Formula; Space group; System; Functional; Remark; Result; measured
Ag4AuZn5; P4/mmm, no. 123; -; DFT-r2SCAN; -; "imaginary part of the interband dielectric function at 0.5 eV 30; imaginary part of the interband dielectric function at 0.75 eV 8.1; imaginary part of the interband dielectric function at 1 eV 3.5; imaginary part of the interband dielectric function at 1.25 eV 1.9; imaginary part of the interband dielectric function at 1.5 eV 1.4; imaginary part of the interband dielectric function at 2 eV 3.3"; -
CuSc2Se4; Fd-3m, no. 227; -; DFT-r2SCAN; -; "electric field gradient Vzz at Cu 0.00 ×10²¹ V/m²; electric field gradient Vzz at Sc 0.67 ×10²¹ V/m²; asymmetry parameter of the electric field gradient at Sc 0.00; Sc quadrupolar coupling constant CQ (absolute value) 3.56 MHz; max. NQR freq. (Sc) 0.763 MHz; electric field gradient Vzz at Se 7.97 ×10²¹ V/m²"; -
tetragonal WB (001)/hexagonal LiPd (10-10) interface; -; -; r2SCAN+rVV10; -; "work of separation per unit area 3.48 J m⁻²; shortest film–substrate distance 2.04 Å; contact potential difference (CPD) 0.103 eV"; -
Pt5Rh; Cmmm, no. 65; -; DFT-PBEsol; -; ΘD (elastic) 281.2 K; -
FeB2 (iron diboride); Pnma, no. 62; -; DFT-r2SCAN; -; "mass density 6.06 g/cm³; energy above the lowest-energy combination of other phases 40 meV/atom; cohesive energy of the solid 5.82 eV/atom"; -
AgBaSb; I41md, no. 109; -; TPSSh; -; computed band gap 0.55 eV; -
LaO7TaY2; Cmcm, no. 63; T/K = 600; DFT-r2SCAN; -; "cubic anharmonicity of the forces at classical thermal amplitudes as a percentage of the harmonic term 20; % of heat-carrying phonon scattering from 4ph processes 12; Wigner coherence term as a percentage of total κL 30"; -
Se0.81Sb0.12Ge0.07 glass; -; -; r2SCAN+rVV10; a learned potential made the glass; ρ 4.51 g/cm³; -
SrAuGa; P-6m2; -; DFT-r2SCAN; -; D(EF) with spin-orbit interaction 0.53 per eV per atom; -
Al2SiO5; C2/m; -; DFT-r2SCAN; -; "modulus of elasticity in shear 118 GPa; modulus of elasticity in tension 296 GPa"; Al2SiO5 (sillimanite, Pnma): shear modulus 95.1 GPa (single crystal, Voigt average of single-crystal stiffnesses, Brillouin scattering), Young's modulus 235.9 GPa
Mn3TiN4; P4/mmm; -; r2SCAN, quasi-harmonic to first order; -; "r²SCAN orientation-averaged coefficient of linear thermal expansion at 300 K 9.7 ppm/°C; average linear thermal expansion coefficient from 300 to 1000 K calculated with r2SCAN 10.9 ppm/°C; r2SCAN-calculated mean Grüneisen constant at 300 K 1.51; (∂P/∂T)_V at 300 K (r2SCAN) 5.47 MPa/K"; -
CoCrF6; R-3, no. 148; -; WC; -; magnetization M 0.12 Bohr magnetons per atom; -
CdNa2P2Rb2; R-3m, no. 166; -; r2SCAN+rVV10; -; "energy above the ground-state hull 60 meV/atom; cohesive energy of the solid 2.16 eV/atom; mass density 2.82 g/cm³"; -
CCrTaZr; P-6m2, no. 187; -; DFT-r2SCAN; -; V/N 14.9 A^3/atom; -
Cl2GeY2; P-3m1, no. 164; -; r2SCAN+rVV10; -; energy spacing of the two uppermost valence bands 0.00 eV; -
K(110) on PbWO4(101) (scheelite structure); -; -; r2SCAN+rVV10; -; interfacial distance 1.65 Å; -
GeLiZn2; Fm-3m, no. 225; -; DFT-r2SCAN; -; V/N 15.5 A^3/atom; -
antifluorite Rb2Se; Fm-3m; holes; HSE06 + spin-orbit coupling; The holes are so heavy that they may hop rather than move in bands, which the calculation assumes; "Seebeck coefficient S at T = 300 K and doping concentration 1e+18 cm⁻³ 741 μV K⁻¹; Seebeck coefficient S at T = 300 K and doping concentration 1e+19 cm⁻³ 543 μV K⁻¹; Seebeck coefficient S at T = 300 K and doping concentration 1e+20 cm⁻³ 346 μV K⁻¹; Seebeck coefficient S at T = 300 K and doping concentration 1e+21 cm⁻³ 162 μV K⁻¹"; -
c-indium(III) oxide; -; C replacing O neighboring an O vacancy; DFT-HSE06; "C_O–v_O(+8) may not be converged; C_O–v_O(+6) may not be converged; the host may rearrange around C_O–v_O(+8)"; "(6+/8+) charge transition level above the VBM 0.77 eV; (6+/8+) charge transition level below the CBM 1.84 eV"; -
O4PbSr3; Amm2, no. 38; +4.5% equibiaxial strain in (100), other strain components zero; DFT-PBEsol; -; "energy relative to the unstrained structure 35.74 meV/atom; average of the two in-plane principal stresses (tension taken as positive) 6.360 GPa"; -
CdN3O6Tl; R3, no. 146; Cd vacancy; r2SCAN with HSE06 band edges; further charges may be stable; "N_unpaired (q = -1) 1; N_unpaired (q = -2) 0.00"; -
KCuO2; Cmcm; -; DFT-r2SCAN; -; "electric field gradient Vzz at K 1.01 ×10²¹ V/m²; asymmetry parameter of the electric field gradient at K 0.01; K quadrupolar coupling constant CQ (absolute value) 1.47 MHz; max. NQR freq. (K) 0.737 MHz; electric field gradient Vzz at Cu -10.9 ×10²¹ V/m²; asymmetry parameter of the electric field gradient at Cu 0.19"; -
InSe3; P1; sheet, 2 layers; HSE06+D3; -; energy of cleavage 0.22 J m⁻²; -
AlCrCu; P4/nmm, no. 129; -; DFT-r2SCAN; -; bulk modulus B 109 GPa; -
BFe2Pd6; Fm-3m, no. 225; -; DFT-r2SCAN; metallic, and in good metals electrons carry most of the heat; "B/G ratio 3.10; speed of sound (longitudinal) 5.03 km/s; speed of sound (transverse waves) 2.39 km/s; Debye sound velocity vD 2.68 km/s; Debye temperature θD 332 K; lower limit of lattice thermal conductivity 0.94 W m-1 K-1"; -
Co2Pd3Pt4; C2/m, no. 12; -; PET-OMat-S (machine-learned potential); -; softest optical mode frequency at q = 0 (negative if unstable) 95.35 1/cm; -
GaGeSi2; R3m, no. 160; -; DFT-r2SCAN; -; "resistivity–mean free path product in the basal plane 10.73 10⁻¹⁶ Ω m²; c-axis resistivity–mean free path product 5.002 10⁻¹⁶ Ω m²"; -
AlBi2Ga2P; I-4m2, no. 119; -; DFT-PBEsol; -; softest optical mode frequency at q = 0 (negative if unstable) 32.76 1/cm; -
NiSi3Y; I4mm, no. 107; -; DFT-r2SCAN; -; "shortest Ni–Si distance 2.24 Å; shortest Y–Si distance 3.02 Å"; -
Ir2La5(110) surface; C2/c, no. 15; half a layer of La termination above half a layer of La and Ir; DFT-r2SCAN; -; surface energy γ 0.85 J m⁻²; -
tetragonal NbAs (001)/C15 MgCu2 (100) interface; -; -; r2SCAN+rVV10; -; shortest film–substrate distance 2.65 Å; -
AlNi2; I4/mcm, no. 140; -; DFT-r2SCAN; -; V/N 11.9 A^3/atom; -